First-principles data

- tetragonal AgAl$_3$Ga$_3$Sr in P4mm, #99: r2SCAN+SOC volume of the unit cell 162.4 Å³, number of atoms in the cell 8, volume per atom 20.31 Å³
- cubic NbOs$_3$ in Pm$\bar{3}$m, #221: DFT-HSE06 volume of the unit cell 58.75 Å³, number of formula units Z 1, volume per atom 14.69 Å³
- rhombohedral BBr$_2$KMgO$_3$Zn in R3, #146: DFT-r2SCAN volume of the unit cell (hexagonal axes) 615.4 Å³, number of atoms in the cell 27, volume per atom 22.79 Å³
- rhombohedral BiCdInTe in R3m, #160: DFT-r2SCAN volume of the unit cell (hexagonal axes) 443.9 Å³, number of formula units Z 3, volume per atom 37.00 Å³